At the r2SCAN level, AlSnIrO6 [P-31c] shows a mean spins with what they induce (Ir) of 1.84 μB.